Calculated properties

hybrid DFT (HSE06) predicts that Mn2Zr2CSn2 in I4/mmm, no. 139 (remark: another spin order may be lower) has a total magnetic moment of 7.58 μB per formula unit. DFT (r2SCAN) predicts that Sn2TcO6 in P42/mnm, no. 136 has a total magnetic moment of 0.00 μB per formula unit. MS2 gives PdCu3Ga8 in Pm-3m, no. 221 a total magnetic moment of 0.00 μB per formula unit. AM05 gives CsMoBr6 in R-3m, no. 166 a total magnetic moment of 0.99 μB per formula unit. DFT (r2SCAN) gives In3Ga2Al5Sb8As2 in P1, no. 1 a total magnetic moment of 0.00 μB per formula unit. r²SCAN+rVV10 predicts that MgAl2SiP4 in P-42m, no. 111 has a total magnetic moment of 0.00 μB per formula unit. DFT (r2SCAN) gives V3BeN in Cmcm a total magnetic moment of 0.00 μB per formula unit. DFT (r2SCAN) gives Ta4Ni3B2 in P-62m, no. 189 (remark: the magnetic order is undecided) a total magnetic moment of 0.53 μB per formula unit. DFT (r2SCAN) gives RuPt2AgCu4 in R-3m, no. 166 (remark: another spin order may be lower) a total magnetic moment of 2.31 μB per formula unit. DFT (r2SCAN) gives Li60AgNb11O60 in P2/m, no. 10 a total magnetic moment of 0.00 μB per formula unit. DFT (r2SCAN) gives Be2AlB2 in P63/mmc, no. 194 a total magnetic moment of 0.00 μB per formula unit. DFT (r2SCAN) predicts that ZrFeOs2B2 in Cmmm, no. 65 (remark: another spin order may be lower) has a total magnetic moment of 2.48 μB per formula unit. DFT (r2SCAN) predicts that CaCr6Sn in P21/m, no. 11 has a total magnetic moment of 0.00 μB per formula unit. DFT-PBEsol predicts that FeCoPt2O6 in Cmmm, no. 65 (remark: another spin order may be lower) has a total magnetic moment of 4.95 μB per formula unit. DFT (r2SCAN) gives Sr2GeS4 in Ama2, no. 40 a total magnetic moment of 0.00 μB per formula unit. DFT (r2SCAN) predicts that ScNb3Ru4 in Pmmm, no. 47 has a total magnetic moment of 0.51 μB per formula unit.